{"compound": "LuHfNO2", "space_group": "Pmma", "method": "GGA-PBEsol", "unit-cell volume (Z = 2) [Å³]": 132.2}
{"compound": "MgTi2W", "space_group": "P4/mmm", "method": "SevenNet-0 (machine-learned potential)", "remark": "doubtful: it relaxed to a cell whose proportions differ from the given one's by over 8%", "cell volume (Z = 1) [Å³]": 70.48}